Calculated properties

compound	symmetry	method	S_vib(50 K) [J/(mol K)]	S_vib(100 K) [J/(mol K)]	S_vib(200 K) [J/(mol K)]	S_vib(298 K) [J/(mol K)]	S_vib(600 K) [J/(mol K)]	S_vib(1000 K) [J/(mol K)]
SrPtIrO₆	P312, trigonal	r²SCAN	18.0	53.1	122.4	182.7	316.8	425.7